GaBP2 in P-4m2 by PBEsol (remark: doubtful: the gap is so narrow that the bands may be inverted) → average electron effective mass 0.25 mₑ